Calculations on ZnSnAsP in I212121 with r2SCAN yield an EFG V_zz (As) of -16.8 ×10²¹ V/m², an asymmetry parameter η of the As EFG tensor of 0.59, an As quadrupolar coupling magnitude of 126 MHz, a position of the highest-frequency peak in the arsenic NQR spectrum of 66.6 MHz, an EFG V_zz (P) of -6.50 ×10²¹ V/m² and an asymmetry parameter η of the P EFG tensor of 0.65. With r2SCAN, we obtain for tetragonal WMoSi₄ in P4/mmm an EFG V_zz (W) of -17.1 ×10²¹ V/m², an asymmetry parameter η of the W EFG tensor of 0.00, an EFG V_zz (Mo) of -6.99 ×10²¹ V/m², an asymmetry parameter η of the Mo EFG tensor of 0.00, a Mo quadrupolar coupling magnitude of 3.72 MHz and a position of the highest-frequency peak in the molybdenum NQR spectrum of 1.11 MHz. Calculations on tetragonal NiPt₁₂Zn₃ in P4/mmm with r2SCAN yield an EFG V_zz (Ni) of 4.12 ×10²¹ V/m², an asymmetry parameter η of the Ni EFG tensor of 0.00, a Ni quadrupolar coupling magnitude of 16.1 MHz and a position of the highest-frequency peak in the nickel NQR spectrum of 8.07 MHz. With r2SCAN, we obtain for hexagonal TiNbGaN in P6̄m2 an EFG V_zz (Ti) of 1.05 ×10²¹ V/m², an asymmetry parameter η of the Ti EFG tensor of 0.00, a Ti quadrupolar coupling magnitude of 6.29 MHz, a position of the highest-frequency peak in the titanium NQR spectrum of 1.35 MHz, an EFG V_zz (Nb) of 3.22 ×10²¹ V/m² and an asymmetry parameter η of the Nb EFG tensor of 0.00. With r2SCAN, we obtain for tetragonal Sc₁₂AgAl₃ in P4/mmm an EFG V_zz (Ag) of -1.57 ×10²¹ V/m² and an asymmetry parameter η of the Ag EFG tensor of 0.00. With r2SCAN, we obtain for monoclinic Hf₂ZrNi₂Pd₂Sb₄ in Pm an EFG V_zz (Zr) of -2.39 ×10²¹ V/m², an asymmetry parameter η of the Zr EFG tensor of 0.43, a Zr quadrupolar coupling magnitude of 10.2 MHz and a position of the highest-frequency peak in the zirconium NQR spectrum of 2.95 MHz. Calculations on monoclinic Sc₂Zr₃Ni₄ in P2₁/c with r2SCAN yield an EFG V_zz (Sc) of 0.90 ×10²¹ V/m², an asymmetry parameter η of the Sc EFG tensor of 0.73, a Sc quadrupolar coupling magnitude of 4.78 MHz and a position of the highest-frequency peak in the scandium NQR spectrum of 0.967 MHz. Calculations on tetragonal Ni₁₂GaAs₃ in P4/mmm with r2SCAN yield an EFG V_zz (Ga) of 0.02 ×10²¹ V/m². With r2SCAN+rVV10, we obtain for orthorhombic Ca₃LaTe₄ in Cmmm an EFG V_zz (La) of -0.54 ×10²¹ V/m², an asymmetry parameter η of the La EFG tensor of 0.81, a La quadrupolar coupling magnitude of 2.70 MHz and a position of the highest-frequency peak in the lanthanum NQR spectrum of 0.538 MHz. Calculations on Sr2Rh5Si4 in Fmmm with r2SCAN yield an EFG V_zz (Sr) of 5.75 ×10²¹ V/m², an asymmetry parameter η of the Sr EFG tensor of 0.67, a Sr quadrupolar coupling magnitude of 42.4 MHz, a position of the highest-frequency peak in the strontium NQR spectrum of 6.81 MHz, an EFG V_zz (Si) of -3.78 ×10²¹ V/m² and an asymmetry parameter η of the Si EFG tensor of 0.80. Calculations on tetragonal K₂TlVSe₄ in I4̄2m with r2SCAN+rVV10 yield an EFG V_zz (K) of -2.45 ×10²¹ V/m², an asymmetry parameter η of the K EFG tensor of 0.19, a K quadrupolar coupling magnitude of 3.58 MHz, a position of the highest-frequency peak in the potassium NQR spectrum of 1.80 MHz, an EFG V_zz (Tl) of -13.3 ×10²¹ V/m² and an asymmetry parameter η of the Tl EFG tensor of 0.00. Calculations on LaC2AtO6 in C2/c with r2SCAN yield an EFG V_zz (La) of -11.9 ×10²¹ V/m², an asymmetry parameter η of the La EFG tensor of 0.03, a La quadrupolar coupling magnitude of 59.4 MHz, a position of the highest-frequency peak in the lanthanum NQR spectrum of 12.7 MHz, an EFG V_zz (C) of 2.71 ×10²¹ V/m² and an asymmetry parameter η of the C EFG tensor of 0.33.